Calculated properties

Sc2InZrN2 in P6_3/mmc; DFT (r2SCAN); cell volume V (Z = 2): 184.0 Å³
TiGeO4 in C2/m; DFT (r2SCAN); cell volume V: 261.3 Å³; number of formula units Z: 4
Rb4MnF6 in R-3c; r2SCAN+U; cell volume V (hexagonal axes): 1283 Å³; number of atoms in the cell: 66
CoCrF4 in Cmmm; SevenNet-l3i5 (machine-learned potential); cell volume V (Z = 2): 151.5 Å³
ordered Zr0.5Ti0.5S1.75Se0.25 in Cm; MACE-MPA-0 (machine-learned potential); cell volume V: 539.1 Å³; number of atoms in the cell: 24; volume per atom: 22.46 Å³
Ba2BiAt in I4_1/amd; r2SCAN+rVV10; cell volume V (Z = 4): 749.4 Å³
LiBi in Pm-3m; DFT (LDA); cell volume V: 44.01 Å³; number of atoms in the cell: 2; volume per atom: 22.00 Å³
ZrPt4Pd in Cmcm; DFT (r2SCAN); cell volume V: 381.8 Å³; number of atoms in the cell: 24
HfNi4S4 in I-42m; MS1; cell volume V (18 atoms): 295.9 Å³
Sr2AgO3 in Cmcm; r2SCAN+rVV10; cell volume V (Z = 8): 739.2 Å³; volume per atom: 15.40 Å³
InGaGeS in I212121; DFT (r2SCAN); cell volume V: 396.8 Å³; number of atoms in the cell: 16; volume per atom: 24.80 Å³
RuO4 in C2/c; r2SCAN+rVV10; cell volume V: 287.4 Å³; number of formula units Z: 4; volume per atom: 14.37 Å³
K2VBr2Cl4 in I4/m; r2SCAN+U+rVV10; cell volume V: 477.4 Å³; number of formula units Z: 2; volume per atom: 26.52 Å³
SnMoS4 in P2/m; rev-vdW-DF2; cell volume V (Z = 1): 123.8 Å³
AlTiN in R3m; DFT (r2SCAN); cell volume V (hexagonal axes): 448.2 Å³; number of formula units Z: 12; volume per atom: 12.45 Å³
ZrV2O7 in Pnnm; DFT (r2SCAN); cell volume V (Z = 2): 372.6 Å³; volume per atom: 18.63 Å³
Co2TiGa in P4/mmm; DFT (r2SCAN); cell volume V: 49.16 Å³; number of formula units Z: 1
Co in Fm-3m; DFT (LDA); cell volume V (4 atoms): 40.23 Å³
LaPd5 in P6/mmm; DFT (r2SCAN); cell volume V (6 atoms): 110.6 Å³
Cs2CuAuCl6 in I4/mmm; PBEsol+D3(BJ); cell volume V (Z = 2): 502.8 Å³
Mg16TcSb7N24 in Pm; r2SCANh; cell volume V: 639.4 Å³; number of formula units Z: 1
IrGe in Pnma; DFT (PBEsol); cell volume V (Z = 4): 123.5 Å³
YMgReN4 in P4_122; HSEsol; cell volume V (Z = 4): 346.9 Å³
AgMg2GaSe4 in I-42m; r2SCAN+rVV10; cell volume V (16 atoms): 404.0 Å³
NaLuPo2 in R-3m; DFT (r2SCAN); cell volume V (hexagonal axes, Z = 3): 396.8 Å³; volume per atom: 33.07 Å³
Mo2Ga2C in P6_3/mmc; DFT (r2SCAN); cell volume V (10 atoms): 144.7 Å³
Ca2NBr in R-3m; r2SCAN+rVV10; cell volume V (hexagonal axes, 12 atoms): 240.8 Å³; volume per atom: 20.07 Å³
FeRh6B3 in Cm; DFT (r2SCAN); cell volume V (40 atoms): 456.4 Å³
ordered Mg0.5Cd0.5SnSb2 in I-4; DFT (PBEsol); cell volume V: 548.6 Å³; number of atoms in the cell: 16; volume per atom: 34.29 Å³
Ba2TiSnO6 in P4/mmm; GAM; cell volume V (10 atoms): 140.4 Å³
Ca8Cu3Ag in P422; DFT (r2SCAN); cell volume V: 350.9 Å³; number of atoms in the cell: 12
HgZn3SeTe3 in Pmm2; DFT (PBEsol); cell volume V: 223.0 Å³; number of formula units Z: 1